First-principles data

| compound | symmetry | case | functional | remark | polaron stabilization energy [eV] |
|---|---|---|---|---|---|
| Ge4Te3Se | R3m | self-trapped hole | r2SCAN+rVV10 | no self-trapped carrier was found | 0.00 |